DFT results

AM05 gives CsCl-type TmAu a formation energy of -0.88 eV per atom.

r2SCAN+rVV10 gives CsLiHfSe3 (space group Cmcm) a quadrupole coupling size (Li) of 0.019 MHz, a highest NQR line (Li) of 0.009 MHz, a field gradient Vzz (Hf) of 6.88 ×10²¹ V/m², a field gradient's asymmetry (Hf) of 0.16, a quadrupole coupling size (Hf) of 561 MHz and a highest NQR line (Hf) of 120 MHz.

r²SCAN predicts that AgTiO3 (space group P-1) has a mean Bader basin volume (Ag) of 17.0 Å³, a mean Bader basin volume (Ti) of 7.1 Å³ and a mean Bader basin volume (O) of 12.6 Å³.

GGA-PBEsol predicts that CsRb3K2As2 (space group P3m1) has a formation energy of -0.30 eV per atom.